Simulation summary

SevenNet-0 (machine-learned potential) predicts that Ga3NP2 in P3m1 has a volume of the conventional unit cell of 108.7 Å³ and a number of atoms in the cell of 6.
DFT (LDA) gives Al4NPAs2 in P-42m a volume of the conventional unit cell (Z = 1) of 143.5 Å³ and a volume per atom of 17.94 Å³.
PET-OMat-S (machine-learned potential) predicts that MnTe in Cmc21 (remark: doubtful) has a volume of the conventional unit cell of 258.6 Å³ and a number of atoms in the cell of 8.
PET-OMat-S (machine-learned potential) gives MgAgGaS3 in Cm a volume of the conventional unit cell of 270.1 Å³, a number of formula units Z of 2 and a volume per atom of 22.51 Å³.
DFT-r2SCAN predicts that Hg4P2BrCl in I-4, tetragonal has a volume of the conventional unit cell of 479.1 Å³ and a number of atoms in the cell of 16.
r2SCAN+rVV10 predicts that Al4Te3S in P6_3mc, hexagonal has a volume of the conventional unit cell of 460.3 Å³ and a number of formula units Z of 2.
DFT-r2SCAN gives La2GaAs in Cmcm, orthorhombic a volume of the conventional unit cell (16 atoms) of 475.4 Å³.
DFT-r2SCAN predicts that BeCdGe2As4 in Pc has a volume of the conventional unit cell of 359.0 Å³, a number of atoms in the cell of 16 and a volume per atom of 22.44 Å³.